We ran PBEsol on Br3I3La2 in P-6 and found that its cell volume is 269.6 Å³ and its number of formula units Z is 1.

We ran PET-MAD-S 1.6 (machine-learned potential) on AuAg in Pmma and found that its cell volume (Z = 2) is 70.72 Å³.